Simulation summary

| Compound | Symmetry | Case | Theory | δ(Ir) relative to metallic Ir [mm/s] |
|---|---|---|---|---|
| CoIr2Al3 | P4/mmm | 193Ir Mössbauer spectroscopy | r2SCAN | -0.35 |
| Ca2IrPd3Si4 | P-4m2 | 193Ir Mössbauer spectrum | r2SCAN | 0.16 |
| Mg3Ir2Ga | Fd-3m | 193Ir Mössbauer spectroscopy | r2SCAN | 0.11 |
| YNiIrGe2 | P4/nmm | 193Ir Mössbauer spectroscopy | r2SCAN | -0.52 |
| MnRhIrPt | Pmmm | 193Ir Mössbauer spectroscopy | r2SCAN | 0.27 |
| Y2ScIrGa3Ge2 | Amm2 | 193Ir Mössbauer spectrum | r2SCAN | 0.42 |
| Np2Ir3Zn | R-3m | 193Ir Mössbauer spectroscopy | r2SCAN | 0.83 |
| ScIrGe | P4/nmm | 193Ir Mössbauer spectroscopy | r2SCAN | -0.17 |
| Ni2Ru2Ir | P2_1/m | 193Ir Mössbauer spectroscopy | r2SCAN | 1.29 |
| LaIr2Sn2 | I4/mmm | 193Ir Mössbauer spectrum | r2SCAN | 0.74 |
| Zr4Ir2In5 | P2/m | 193Ir Mössbauer spectroscopy | r2SCAN | 1.54 |
| La8Ir3PdAu4 | R-3m | 193Ir Mössbauer spectroscopy | r2SCAN | 3.63 |